DFT (PBEsol) run on MgNi (#123) finished: lowest optical phonon at the zone centre (negative if imaginary) = 275.2 cm⁻¹
r2SCAN+D3(BJ) run on In2Te5 (#12), under uniaxial strain of +1.5% in the [010] direction finished: lowest optical phonon at the zone centre (negative if imaginary) = 24.38 cm⁻¹
r2SCAN meta-GGA run on LuNbO4 (#50) finished: lowest optical phonon at the zone centre (negative if imaginary) = 88.54 cm⁻¹
PET-MAD-S 1.6 (machine-learned potential) run on Ca2N2F (#15) finished: lowest optical phonon at the zone centre (negative if imaginary) = 149.3 cm⁻¹